Y2AgIn2 in P4/mbm, tetragonal / DFT (r2SCAN) / mean Bader charge (Y): 1.53 e / mean Bader charge (Ag): -0.88 e / mean Bader charge (In): -1.09 e
MgAl2S4 in R-3m, rhombohedral / a photodiode's simulation (drift-diffusion, with HSE06's gap and AMSET on r²SCAN's bands) (remark: for evenly absorbed light, since the calculation absorbs none) / photodiode bandwidth: 7.55 GHz / saturation current density: 2246.5 A/cm²